Calculated properties

Calculations on the (11-20) surface of Mg₂SrF₆ (#162) (7.9 Å slab) with GGA-PBEsol yield a surface electron affinity χ of 2.25 eV. Calculations on PrSi (Pnma) with r²SCAN yield a λ of 0.40, a proportion of the total e-ph coupling strength λ carried by the three lowest-lying branches of 20 %, a critical temperature for superconductivity with the 4f electrons treated as nonmagnetic of 0.29 K, a T_c (anisotropic gap, no 4f moments) of 0.35 K, a critical temperature T_c from McMillan's formula with 4f magnetism ignored of 0.34 K and a T_c (Allen-Dynes, no 4f moments) of 0.34 K. With HSE, we obtain for InLa₂O₂ (#139) a magnitude of the largest In magnetic moment within atomic spheres of 0.51 μ_B. Calculations on InY₆Ge₂Se₃ (#12) with r²SCAN+rVV10 yield a magnitude of the Ge quadrupole coupling constant of 16.2 MHz and a maximum germanium nuclear quadrupole resonance (NQR) frequency of 2.69 MHz. With r²SCAN + SOC, we obtain for CaRhIn4 (Pmma) (remark: The undoped crystal's own electrons and holes change the coefficient by 10 μV/K or more up to 10²¹ per cm³ at 300 K, up to 10²¹ at 600 K and up to 10²¹ at 900 K, and the second set's often at heavier doping and lower temperature too. Those values, of which some even have their sign reversed, hang on the overlap, and on giving electrons and holes the same relaxation time. HSE06 gives these bands no gap) a Seebeck coefficient S_a of the undoped material at room temperature of 0 μV/K, a Seebeck coefficient S_a of the undoped material at 600 K of 3 μV/K, a Seebeck coefficient S_a of the undoped material at 900 K of 6 μV/K, a Seebeck coefficient S_b of the undoped material at room temperature of 1 μV/K, a Seebeck coefficient S_b of the undoped material at 600 K of 1 μV/K and a Seebeck coefficient S_b of the undoped material at 900 K of 3 μV/K. Calculations on a cubic ZnSe (110)/cubic Ge (110) heterostructure with HSE (remark: this method missed its lab check) yield a barrier height for electrons going from Ge to ZnSe of 0.09 eV. In the lab, the interface of Ge with ZnSe shows a conduction band offset of 0.51 eV (in size, average value, amorphous and crystalline Ge, photoemission). Calculations on SnRb₄S₄ (#218) with r²SCAN+rVV10 yield a DOS effective mass m_d* of the conduction band of 0.46 m₀, a conduction-band effective DOS at room temperature of 7.8e+18 cm^-3, an energy separation between the two lowest conduction bands of 0.37 eV, an effective mass (holes) of 22 m₀, a hole density-of-states effective mass of 16 m₀ and a N_v at room temperature of 1.5e+21 cm^-3. With r²SCAN, we obtain for SbP₄O₁₂ (#4) a formation energy per atom of -2.01 eV/atom.